* Ag2Hg7P8I6 in C2/m: r2SCAN+rVV10 unit-cell volume (Z = 2) 1194 Å³
* ZrTiPdIn in P4mm: PBEsol unit-cell volume 72.39 Å³, number of formula units Z 1
* NbV2C2 in R-3m: HSE06 unit-cell volume (hexagonal axes) 163.1 Å³, number of atoms in the cell 15
* CdIn₂MgCl₆ in No. 146: LDA unit-cell volume (hexagonal axes) 729.4 Å³, number of atoms in the cell 30